DFT results

We ran vdW-DF-cx on HfZrS2Se2 (P3m1) and found that its computed largest eigenvalue gap in the neighborhood of the Fermi level is 0.437 eV and its computed energy separation between the highest filled and lowest empty states is 0.437 eV. When Cs₂KP (P6₃/mmc, #194) is calculated with r2SCAN+rVV10, the ρ_calc is 3.44 g/cc, the ΔE vs. competing phases is -9 meV atom⁻¹ and the E_coh per atom is 1.87 eV/atom.